DFT results

Within r2SCAN, the (01-12) surface of GdCuO2 (R-3m) (ending in O over GdCu) is found to have a filled surface-state position with respect to the VB maximum of 0.21 eV and a directionally averaged tensile surface stress of 0.1 N/m.

Within r2SCAN+U, the (01-15) surface of Ba2La2CoTe2O12 (R-3) (ending in O (out of TeO3) over LaO2, Ba, O, TeO2 (out of TeO3), Co, TeO3, O, Ba, LaO2, LaO2, Ba, O, TeO3 and Co) is found to have a filled surface-state position with respect to the VB maximum of 0.76 eV, a surface LUMO depth below the bulk conduction band minimum of 0.17 eV and a directionally averaged tensile surface stress of 0.6 N/m.

Within r2SCAN, the (001) face of LuNbO4 (P2/c) (O termination above O and LuNb) is found to have a filled surface-state position with respect to the VB maximum of 0.17 eV and a directionally averaged tensile surface stress of 3.0 N/m.

Within r2SCAN, the (010) face of orthorhombic Mo3O12Sc2 (4 O termination above Mo and 2 Mo) is found to have a filled surface-state position with respect to the VB maximum of 1.81 eV and a directionally averaged tensile surface stress of 0.1 N/m.

The (001) face of orthorhombic BF4Na (F termination above NaBF2) was studied in r2SCAN, where its filled surface-state position with respect to the VB maximum equals 0.16 eV and its directionally averaged tensile surface stress equals 0.3 N/m.

Within r2SCAN+rVV10, the (010) face of Cl5PuRb2 (Pnma) (Rb termination above Cl) is found to have a filled surface-state position with respect to the VB maximum of 0.36 eV and a directionally averaged tensile surface stress of 0.2 N/m.

Within r2SCAN+U, the (101) face of K2MnNaO4 (Fddd) (K termination above Na) is found to have a filled surface-state position with respect to the VB maximum of 0.10 eV and a directionally averaged tensile surface stress of -0.1 N/m.

The (110) face of alpha-O8V2Zn3 (O termination above half a layer of O and ZnVO) was studied in r2SCAN, where its filled surface-state position with respect to the VB maximum equals 0.25 eV and its directionally averaged tensile surface stress equals 1.1 N/m.

The (100) face of CuFeO3SSr2 (P4/nmm) (CuFeO3SSr2 termination above CuFeO3SSr2) was studied in r2SCAN, where its filled surface-state position with respect to the VB maximum equals 0.26 eV, its surface LUMO depth below the bulk conduction band minimum equals 0.11 eV and its directionally averaged tensile surface stress equals 0.9 N/m.